According to r²SCAN+U, La2CuTcO6 [P21/c] has a total spin moment per formula unit of 2.0 μB.
At the r2SCAN level, Na2Ni2PaS4 [C2/m] shows a total spin moment per formula unit of 0.00 μB.